r2SCAN run on m-ZrO2, V_O-V_Zr associate (remark: the host may rearrange around v_O–v_Zr(+1); the host may rearrange around v_Zr(-1); v_Zr can rearrange into a lower defect) finished: pair binding energy for (V_O-V_Zr)^{+} formed from V_O^{2+} + V_Zr^{-} (positive = bound) = 1.78 eV
PBEsol run on CdZn6O7 (space group R3m, No. 160) (remark: without LO-TO splitting) finished: ω_max(Γ) = 569 1/cm
N12 run on MgY2Ag (space group P4mm, No. 99) finished: N(E) within ~0.2 eV of E_F = 1.314 states/eV per atom, average Fermi velocity = 2.569 10⁵ m/s
HSE06 run on wurtzite-stannite Cu2CdGeS4 (space group Pmn21, No. 31), Al_Ge finished: (-/0) acceptor level above the valence band = 0.09 eV, (-/0) acceptor level below the conduction band = 1.59 eV
r2SCAN+rVV10 run on TiP2Se6 (space group R3, No. 146) finished: F_vib(50 K) = 36 meV/atom, F_vib(100 K) = 32 meV/atom, F_vib(200 K) = 12 meV/atom, F_vib(298 K) = -18 meV/atom, F_vib(600 K) = -151 meV/atom, F_vib(1000 K) = -385 meV/atom
r2SCAN with HSE06 band edges run on Cu2MoO4 (space group Fddd, No. 70), Zn_Cu, at the allowed chemical potentials that minimize its formation energy (remark: further charges may be stable) finished: formation energy with the Fermi level at midgap = 1.73 eV
r2SCAN run on NdTl (space group Pm-3m) finished: electron-phonon resistivity at 300 K = 37.0 μΩ-cm
r2SCAN+rVV10 with HSE06 band edges run on 2D heterostructure MgBr2/PtSSe (remark: this method failed a lab check: barrier for holes) finished: band offset VBM(PtSSe) − VBM(MgBr2) = 2.08 eV
r2SCAN run on HfFeB2 (space group Pnma, No. 62) finished: nearest-neighbour B–B distance = 1.77 Å, Fe–B nearest-neighbor distance = 2.11 Å, Hf–B nearest-neighbor distance = 2.52 Å
r2SCAN with hybrid band edges run on amorphous LaPO4 on a GaN substrate (remark: a learned potential made the glass; this method failed a lab check: barrier for electrons) finished: conduction band offset (LaPO4 relative to GaN) = 3.29 eV
r2SCAN+rVV10 run on amorphous HfO2-La2O3-SiO2 (15.6 mol% La2O3 and 15 mol% SiO2, balance HfO2) (remark: a learned potential made the glass) finished: electronic contribution to the dielectric constant = 3.99, relative permittivity ε_r (static) = 18.7
r2SCAN run on Pt5Sn (space group P-1, No. 2) finished: lattice parameter a = 4.049 Å, unit cell dimension b = 4.823 Å, lattice constant c = 5.645 Å, density = 18.96 g/cc, mean nearest-neighbour (NN) spacing = 2.794 Å, mean separation ⟨d⟩ between tin and its 12 closest neighbors = 2.831 Å
PBEsol run on epsilon-In2S3, -1% (11-20) biaxial strain finished: strain energy per atom = 1.530 meV/atom, avg. in-plane stress (+ = tension) = -1.130 GPa
HSE06 run on CaZn2P2 (space group P-3m1, No. 164), based on the r2SCAN crystal structure finished: calculated electronic band gap = 1.53 eV
PET-OMAD-S (machine-learned potential) run on SrZrN2 (space group R-3m) finished: elastic constant C44 = 106.6 GPa, Poisson's ratio ν_H in the Hill approximation = 0.200, longitudinal wave speed c_L in a polycrystal = 7.122 km/s, aggregate shear-wave velocity V_S = 4.361 km/s, θ_D^el = 591.7 K
r2SCAN+rVV10 run on Y6GeAs2Te3 (space group C2/m) finished: ΔE_f = -1.67 eV per atom
r2SCAN run on NaSr2(SO4)(SeO4)(OH) (space group P3121) finished: K_0 = 56 GPa
PBEsol run on TiO2(B) (remark: doubtful) finished: directionally averaged hole effective mass (harmonic mean) = 3.810 m₀; vs measured: TiO2 (anatase, I41/amd): hole mass 0.8 m_e (298 K)
r2SCAN run on Hf3GeO8 (space group P-43m, No. 215), hole trapped by its own lattice distortion finished: self-trapping energy = 0.71 eV, trap level above the valence band edge = 1.85 eV, lattice deformation energy = 1.14 eV
r2SCAN run on PtAu4Zn5 (space group P4/mmm, No. 123) finished: L* value = 86, CIE a* = 6, CIE 1976 b* coordinate = 10, metric chroma C*_ab = 11
r2SCAN run on Sr2Zn2Sn (space group C2/m, No. 12) finished: stiffness coefficient c46 = 2.2 GPa
r2SCAN+rVV10 run on NaSn2As2 (space group R-3m) finished: reflectivity at 450 nm = 40 %, reflectivity at 550 nm = 42 %, reflectivity at 633 nm = 40 %, reflectivity at 650 nm = 40 %
r2SCAN with spin–orbit coupling run on monoclinic Y2O3 (space group C2/m), holes finished: maximum PF/τ at 300 K = 17 ×10¹⁰ W/(m K² s), maximum PF/τ at 600 K = 26 ×10¹⁰ W/(m K² s), maximum PF/τ at 900 K = 27 ×10¹⁰ W/(m K² s)
r2SCAN run on Ti3Pd (space group Pm-3n), Ag substituting for Pd, 1 in 8 finished: N(E) within ~0.4 eV of E_F = 1.233 states/eV per atom